At the HSE06 + spin-orbit coupling level, holes in Ca2 N1 Sb1 Sr1 [P4/mmm] shows a S (900 K, doping 1e+18 cm⁻³) of 492 uV/K, a S (900 K, doping 1e+19 cm⁻³) of 340 uV/K, a S (900 K, doping 1e+20 cm⁻³) of 165 uV/K and a S (900 K, doping 1e+21 cm⁻³) of 74 uV/K.

At the r2SCAN level, Ba13Bi11O36 [P-1] shows an occupation n_5p per Ba atom of 5.9, a band center ε_5p − EF of occupied Ba states of -11.83 eV, an occupation n_6s per Bi atom of 1.3, a band center ε_6s − EF of occupied Bi states of -9.02 eV, an occupation n_6p per Bi atom of 1.2 and a band center ε_6p − EF of occupied Bi states of -4.62 eV.

According to the study of doping limits (r²SCAN+rVV10, against HSE06's band edges), Cs1 Dy1 Se3 Zn1 [Cmcm] has an EF − EV at the p-type doping limit of -0.33 eV and an n-type pinning energy below the CBM of 0.59 eV.

At the r2SCAN level, Hf2 Pd9 Zr1 [P4/mmm] shows a N(EF) of 0.20 per eV per atom.

At the r2SCAN level, As4 Be1 Ge2 Mg1 [I-4] shows a reciprocal of the direction-averaged inverse hole effective mass of 0.211 m_0, a G_VRH of 39.62 GPa, a modulus of elasticity (Hill average) of 99.47 GPa, a single-crystal elastic constant C11 of 103.4 GPa and a single-crystal elastic constant C12 of 48.46 GPa.

According to r2SCAN, B2 YPd has an Im ε_inter at ħω = 0.5 eV of 2.5, an Im ε_inter at ħω = 0.75 eV of 2.0, an Im ε_inter at ħω = 1 eV of 2.6, an Im ε_inter at ħω = 1.25 eV of 8.9, an Im ε_inter at ħω = 1.5 eV of 13 and an Im ε_inter at ħω = 2 eV of 8.1.

According to r2SCAN, Cs3 H1 O4 Te1 [P-43m] has a computed bandgap of 1.07 eV.

At the PBEsol level, ordered Mg0.5Cd0.5Se0.5Te0.5 [R3m] shows an average volume per atom of 30.2 Å^3/atom.

At the r2SCAN level, Ag1 Cu1 Mg1 Zn1 [F-43m] shows a reflectance dip wavelength of 530 nm and a dip reflectance of 35 %.

At the r2SCAN level, B1 Co2 Ge1 Y1 [I4mm] shows a ΔEf of -0.47 eV per atom.

According to HSEsol, Ba8 K8 Nb7 Re1 S32 [Pm] (no spin) has a computed bandgap of 0.59 eV.

According to r2SCAN, Fe2 Ga1 Pt9 [P4/mmm] (remark: metallic, and in good metals electrons carry most of the heat) has a bulk modulus divided by modulus of rigidity of 2.83, a P-wave velocity VP of 4.47 km/s, a transverse elastic wave velocity vt of 2.19 km/s, a mean sound velocity vm of 2.46 km/s, a Debye temperature (ΘD) of 299 K and a glass limit of κ_lat of 0.82 W m-1 K-1.

According to r2SCAN, Bi1 O2 [C2/c] has an ω_max of 672 1/cm, a phonon band centre of 300 1/cm, a Debye temperature from the first moment of the phonon density of states of 576 K, a maximum phonon gap of 12 1/cm, an E_ZPE of 55.8 meV/atom and a specific heat cv at 298 K of 0.253 J g⁻¹ K⁻¹.

According to HSE06, carbon at the arsenic position in As1 Ca1 Mg1 Sb1 Sr1 [Cmc2_1] has a (0/-) CTL above the VBM of 0.52 eV and a (0/-) CTL below the CBM of 1.04 eV.

At the r²SCAN+U level, cubic SrVO3 [Pm-3m] shows a Bader partial charge averaged over Sr sites of 1.63 e, a Bader partial charge averaged over V sites of 2.19 e and a Bader partial charge averaged over O sites of -1.27 e.

According to r2SCAN, PdCu4Al5 [P4/mmm] has a mean Pd Bader volume of 22.1 Å³, a mean Cu Bader volume of 17.6 Å³ and a mean Al Bader volume of 7.9 Å³.

At the r²SCAN + spin-orbit coupling level, CB electrons in F1 O3 P1 Sr1 [P2_1/c] shows a S (600 K, doping 1e+18 cm⁻³) of -492 uV/K, a S (600 K, doping 1e+19 cm⁻³) of -296 uV/K and a S (600 K, doping 1e+20 cm⁻³) of -122 uV/K.

At the r2SCAN level, Mo1 Pt3 Rh4 [I4/mmm] shows a ΔEf of -0.19 eV per atom.

At the r2SCAN level, Nd2O2Se [P-3m1] shows an average vibrational frequency of the neodymium atoms of 140 1/cm, an average vibrational frequency of the oxygen atoms of 378 1/cm and an average vibrational frequency of the selenium atoms of 144 1/cm.

At the BEEF-vdW level, Al3 Co1 Ni2 [Cmmm] (on the lattice of Ru2CoAl3) shows a computed bandgap of 0.00 eV.

According to r2SCAN, interstitial iron (Fe_{i}) diffusion in β-Si3N4 (neutral charge state, unpaired electrons: 2) has an E_mig along [0 0 1] of 0.37 eV.

At the r2SCAN level, Al1 La3 O5 [P4/mmm] shows a ΔEf of -3.31 eV per atom.

According to PBEsol, Hf6SnBi2 [P-62c] (remark: doubtful: a label or description may not fit the structure that was computed) has a total energy with respect to the P-62m configuration with 50% unlike-atom pairs of 30.76 meV/atom.

At the G0W0@r²SCAN+U level, BaSrCu2O4 [P4/mmm] (start: r²SCAN+U) shows a G0W0 band gap starting from r2SCAN+U of 1.73 eV, a smallest direct QP gap between same-spin bands from one-shot GW on r2SCAN+U of 2.23 eV, a conduction band edge spin splitting (G0W0 on r2SCAN+U) of 0.00 eV and an energy separation between the spin-up and spin-down VBMs in one-shot GW starting from r2SCAN+U of 0.00 eV.

According to r2SCAN, Mg11Co2 [I-43m] has a Bader partial charge averaged over Mg sites of 1.13 e and a Bader partial charge averaged over Co sites of -6.05 e.

At the r²SCAN+rVV10 level, Er1 K2 Tb1 Te4 [P2/m] shows an electron effective mass mn* (density of states) of 1.1 m_0, an effective density of states in the conduction band at 300 K of 3e+19 cm⁻³, an energy of the next conduction band above the lowest one of 0.01 eV, an effective mass of holes of 0.51 m_0, a DOS effective mass m*_DOS (holes) of 0.99 m_0 and a Nv at 300 K of 2.5e+19 cm⁻³.

At the r2SCAN level, Mn1 Ru1 Ti2 [Fm-3m] (remark: doubtful; without LO-TO splitting) shows a highest optical phonon frequency at Γ of 283 1/cm.

At the r²SCAN+rVV10 level, C6H16F2N2O6SU [P-1] shows an elastic constant C44 of 7.3 GPa, an elastic constant C55 of 10.5 GPa, an elastic constant C66 of 13.4 GPa, an elastic constant C14 of -3.5 GPa, an elastic constant C15 of 2.2 GPa and an elastic constant C16 of -1.6 GPa.

According to GFN1-xTB (tight binding), SnSi3Ge4 [P3m1] (at 1.5 GPa) has a computed bandgap of 0.00 eV.

At the r²SCAN+rVV10 level, Ni(111) bonded to zinc blende-type SiC(110) (remark: this method failed its lab check) shows a reversible work per unit area to separate the interface into two free surfaces of 3.71 J/m², a work of adhesion Wad (at most 2γ_metal) of 3.71 J/m² and an equilibrium wetting angle θeq of 60 deg. As measured, Ni on SiC has a work of adhesion of 1.936 J/m² (ceramic, 1773 K, liquid metal with 33.6 at% Si, hot-pressed SiC with B4C, sessile drop contact angle).

At the r²SCAN+rVV10 level, amorphous As23Te68S9 (remark: a learned potential made the glass) shows a mass per unit volume of 5.308 g/cm3, an elastic modulus of 19.138 GPa, a mean coordination number (MCN) of 2.363, a mean nearest-neighbour bond distance of 2.678 angstrom and an E_form of 0.097 eV per atom.

According to r2SCAN, Ni2 Sn1 Zr2 [Cmmm] has a N(EF) of 0.54 per eV per atom.